Calculated properties

With r²SCAN+rVV10, we obtain for (PH4)Cl·3HF (P1) a cell volume V of 131.6 Å³ and a number of formula units Z of 1.
Calculations on Ir5Sn2 (P4/mmm) with optB86b-vdW yield a volume of the conventional unit cell of 120.4 Å³ and a number of formula units Z of 1.
Calculations on Al5PAs3Sb (R3m) with r²SCAN+D3(BJ)-ATM yield a volume of the unit cell (hexagonal axes) of 700.9 Å³ and a number of formula units Z of 3.
With r²SCAN+rVV10, we obtain for LiBePdBr5 (Cm) a unit cell volume (Z = 2) of 406.7 Å³.